Computed values

ScRuGe (space group P-62m) by r²SCAN, with independent particles => film's extinction coefficient k at 365 nm 3.13, film's refractive index n at 365 nm 3.00
orthorhombic Cu2GeTeSe2 (space group Imm2, orthorhombic) by r²SCAN, with independent particles => film's extinction coefficient k at 365 nm 1.45, film's refractive index n at 365 nm 2.90